{"compound": "Ca2LaS3", "space_group": "P-3m1", "method": "BLYP", "DOS within ~0.2 eV of E_F [states/eV per atom]": 0.317}
{"compound": "La2InSi", "space_group": "P4/mmm", "method": "WC", "DOS within ~0.2 eV of E_F [states/eV per atom]": 0.687, "Fermi velocity averaged over the Fermi surface [10⁵ m/s]": 3.766}
{"compound": "TiVAs", "space_group": "P4/nmm", "method": "DFT (r2SCAN)", "DOS within ~0.2 eV of E_F [states/eV per atom]": 0.555, "direction-averaged Drude plasma frequency [eV]": 2.938, "intraband plasma energy for polarisation parallel to the basal plane [eV]": 3.355, "Drude plasma frequency for light polarized along c [eV]": 1.840, "product of resistivity and electron mean free path, averaged over directions [10⁻¹⁶ Ω m²]": 19.83, "ρ_0λ within the basal plane [10⁻¹⁶ Ω m²]": 16.80}
{"compound": "CaPtSb2", "space_group": "P4/nmm", "method": "rMS-RPBEl", "DOS within ~0.2 eV of E_F [states/eV per atom]": 0.418}
{"compound": "PdSbAs", "space_group": "Pmn2_1", "method": "r2SCAN+SOC", "DOS within ~0.2 eV of E_F [states/eV per atom]": 0.367}
{"compound": "Co4HfZrSi4", "space_group": "Cmmm", "method": "DFT (LDA)", "DOS within ~0.2 eV of E_F [states/eV per atom]": 0.522}
{"compound": "MgPd5", "space_group": "Cmmm", "method": "hybrid DFT (HSE06)", "DOS within ~0.2 eV of E_F [states/eV per atom]": 0.592}
{"compound": "Ta3Al2", "space_group": "P4/mbm", "method": "MGGAC", "DOS within ~0.2 eV of E_F [states/eV per atom]": 0.268}
{"compound": "ZrTiSi", "space_group": "I4/mmm", "system": "+1.2% biaxial strain in the (001) plane", "method": "DFT (LDA)", "DOS within ~0.2 eV of E_F [states/eV per atom]": 0.898, "strain energy [meV/atom]": 4.539, "direction-averaged in-plane stress σ_ip (positive for tension) [GPa]": 3.529}
{"compound": "EuGe3", "space_group": "P6_3/mmc", "method": "LDA (VWN)", "DOS within ~0.2 eV of E_F [states/eV per atom]": 0.557, "DOS spin polarization near E_F [%]": 27.39, "largest single-site spin moment (m_max) [μB]": 6.626}
{"compound": "WAg2Cu", "space_group": "P4/mmm", "method": "mBEEF", "remark": "doubtful", "DOS within ~0.2 eV of E_F [states/eV per atom]": 0.560, "Fermi velocity averaged over the Fermi surface [10⁵ m/s]": 4.601}
{"compound": "Y2Pt2Ni", "space_group": "Immm", "method": "DFT (r2SCAN)", "remark": "doubtful: the average over energy may be far from the value at the Fermi level itself, and can even change the other way", "DOS within ~0.2 eV of E_F [states/eV per atom]": 0.870}